DFT results

- Al8La3Sr [P3m1, No. 156], point defect Ga_Al (site 1 of 4), 1 out of 24: rSCAN D(E) averaged from about 0.4 eV below to about 0.4 eV above E_F 0.572 states/eV per atom
- CaAlSiN3 [P21]: r²SCAN electron Fröhlich coupling constant 1.92, electron polaron binding energy 164 meV, electron polaron effective mass 1.7 m0, hole Fröhlich coupling constant 2.59, hole polaron stabilization energy 221 meV, h⁺ polaron eff. mass 3.4 m0
- PaCsGeO5 [C2/c, No. 15]: r²SCAN zz component of the Ge electric-field-gradient tensor in its principal axis system 2.28 ×10²¹ V/m², EFG asymmetry parameter η at the Ge site 0.61, Ge NQCC (absolute value) 10.8 MHz, highest nuclear quadrupole resonance frequency of germanium 1.74 MHz
- Pt on a Si (110) substrate: r²SCAN interface energy E_int -4.36 J m⁻²